[r²SCAN+rVV10] WMoS4 in P-6m2: electric field gradient Vzz at W = -17.7 ×10²¹ V/m², electric field gradient asymmetry η at the tungsten nucleus = 0.00, electric field gradient Vzz at Mo = -7.80 ×10²¹ V/m², electric field gradient asymmetry η at the molybdenum nucleus = 0.00, magnitude of the Mo quadrupole coupling constant = 4.15 MHz, highest nuclear quadrupole resonance frequency of molybdenum = 1.24 MHz